Calculated properties

Calculations on La9InSn2 in No. 123 with r2SCAN yield a net spin moment of 0.18 μ_B/atom.
Calculations on MnCoAl in No. 129 with PBEsol yield a net spin moment of 0.51 μ_B/atom.
Calculations on Eu2ZnCu3Ga4 in No. 8 with r2SCAN yield a net spin moment of 1.40 μ_B/atom.
With r2SCAN+rVV10, we obtain for In2AlS4 in Imma a net spin moment of 0.00 μ_B/atom.
Calculations on MnGeO2 in No. 129 with r2SCAN+rVV10 yield a net spin moment of 1.24 μ_B/atom.
With r2SCAN+U, we obtain for CoAl4B2O10 in No. 14 a net spin moment of 0.18 μ_B/atom.
With r2SCAN, we obtain for Rh4PdPt2 in No. 166 a net spin moment of 0.15 μ_B/atom.
Calculations on Fe5Co in No. 10 with r2SCAN yield a net spin moment of 2.51 μ_B/atom.
Calculations on Ag2Bi2NpS6 in C2/m with r2SCAN+rVV10 yield a net spin moment of 0.00 μ_B/atom.
With r2SCAN+rVV10, we obtain for CeHCl2 in No. 194 a net spin moment of 0.00 μ_B/atom.
Calculations on GdZnSn2 in No. 129 with r2SCAN yield a net spin moment of 0.00 μ_B/atom.
Calculations on GaAlSeS2 in No. 158 with r2SCAN+rVV10 yield a net spin moment of 0.00 μ_B/atom.